hexagonal HfSTe (P-6m2) was studied in rVV10 (remark: without LO-TO splitting), where its maximum zone-center phonon frequency (no LO-TO splitting) equals 352 1/cm.
Within r2SCAN+U, monoclinic iron(II) pyrophosphate (Fe2P2O7) (P21/c) (remark: without LO-TO splitting) is found to have a maximum zone-center phonon frequency (no LO-TO splitting) of 1181 1/cm.
Within PBEsol, tetragonal AgCu2AsTe4 (I-42m) ((001) biaxial strain, ε = +1.6%) (remark: without LO-TO splitting) is found to have a maximum zone-center phonon frequency (no LO-TO splitting) of 192 1/cm.
Within r2SCAN, DyRhIn (P-62m) (remark: has imaginary modes; without LO-TO splitting) is found to have a maximum zone-center phonon frequency (no LO-TO splitting) of 185 1/cm.
Within PET-OMat-S (machine-learned potential), rhombohedral CoTaO3 (R-3) (fixed CoVO3 cell) (remark: without LO-TO splitting) is found to have a maximum zone-center phonon frequency (no LO-TO splitting) of 680 1/cm.
Within HSE03, CoNi5 (P4/mmm) (remark: doubtful: this method may have relaxed the cell to another structure than the given one; without LO-TO splitting) is found to have a maximum zone-center phonon frequency (no LO-TO splitting) of 293 1/cm.
hexagonal ordered Ba0.25Ca0.75Se (P63/mmc) was studied in r2SCAN+rVV10 (remark: without LO-TO splitting), where its maximum zone-center phonon frequency (no LO-TO splitting) equals 256 1/cm.
Within PET-OMat-S (machine-learned potential), triclinic ordered PbHf0.5Zr0.5O3 (P1) (external pressure of 1.5 GPa) (remark: without LO-TO splitting) is found to have a maximum zone-center phonon frequency (no LO-TO splitting) of 765 1/cm.